DFT results

Q: What does DFT (r2SCAN) give for orthorhombic perovskite sodium magnesium fluoride?
A: The mean net atomic charge of Na from Bader analysis is 0.91 e, the mean net atomic charge of Mg from Bader analysis is 1.79 e and the mean net atomic charge of F from Bader analysis is -0.90 e.

Task: estimate the DFT (r2SCAN) result for Cu<sub>3</sub>Mg (Pm-3m, No. 221).
Answer: mean net atomic charge of Mg from Bader analysis 1.58 e and mean net atomic charge of Cu from Bader analysis -0.53 e

Q: What does DFT (r2SCAN) give for Ce<sub>3</sub>LaNa<sub>4</sub>S<sub>8</sub> (R-3m, No. 166)?
A: The mean net atomic charge of Na from Bader analysis is 0.87 e, the mean net atomic charge of La from Bader analysis is 1.91 e, the mean net atomic charge of Ce from Bader analysis is 1.88 e and the mean net atomic charge of S from Bader analysis is -1.38 e.

Q: What does DFT (r2SCAN) give for Rh<sub>9</sub>Y<sub>2</sub>Ca (R-3m, No. 166)?
A: The mean net atomic charge of Ca from Bader analysis is 1.41 e, the mean net atomic charge of Y from Bader analysis is 1.71 e and the mean net atomic charge of Rh from Bader analysis is -0.54 e.

Q: What does r²SCAN+rVV10 give for BaBi2As2 (R-3m)?
A: The mean net atomic charge of Ba from Bader analysis is 1.32 e, the mean net atomic charge of Bi from Bader analysis is 0.29 e and the mean net atomic charge of As from Bader analysis is -0.95 e.

Task: estimate the DFT (r2SCAN) result for SrPd2Sn2 (C2/m).
Answer: mean net atomic charge of Sr from Bader analysis 1.44 e, mean net atomic charge of Pd from Bader analysis -0.79 e and mean net atomic charge of Sn from Bader analysis 0.07 e

Q: What does r²SCAN+rVV10 give for SnAu<sub>2</sub>Te<sub>3</sub> (C2/m, No. 12)?
A: The mean net atomic charge of Au from Bader analysis is -0.29 e, the mean net atomic charge of Sn from Bader analysis is 0.77 e and the mean net atomic charge of Te from Bader analysis is -0.06 e.

Task: estimate the DFT (r2SCAN) result for GaNb<sub>5</sub>Si<sub>2</sub> (I4/mcm, No. 140).
Answer: mean net atomic charge of Nb from Bader analysis 0.71 e, mean net atomic charge of Ga from Bader analysis -1.09 e and mean net atomic charge of Si from Bader analysis -1.22 e

Q: What does r²SCAN+rVV10 give for BaTaP (P4/nmm)?
A: The mean net atomic charge of Ba from Bader analysis is 0.91 e, the mean net atomic charge of Ta from Bader analysis is 0.78 e and the mean net atomic charge of P from Bader analysis is -1.69 e.

Task: estimate the DFT (r2SCAN) result for IrMgSb (Pnma, No. 62).
Answer: mean net atomic charge of Mg from Bader analysis 1.62 e, mean net atomic charge of Ir from Bader analysis -1.78 e and mean net atomic charge of Sb from Bader analysis 0.17 e

Q: What does DFT (r2SCAN) give for YPt3Ga4 (P4/mmm)?
A: The mean net atomic charge of Y from Bader analysis is 1.88 e, the mean net atomic charge of Pt from Bader analysis is -1.47 e and the mean net atomic charge of Ga from Bader analysis is 0.63 e.

Task: estimate the r²SCAN+rVV10 result for PdMoN<sub>4</sub>H<sub>12</sub>O<sub>4</sub> (I4<sub>1</sub>/amd, No. 141).
Answer: mean net atomic charge of Pd from Bader analysis 0.75 e, mean net atomic charge of Mo from Bader analysis 2.67 e, mean net atomic charge of O from Bader analysis -1.08 e, mean net atomic charge of N from Bader analysis -1.15 e and mean net atomic charge of H from Bader analysis 0.46 e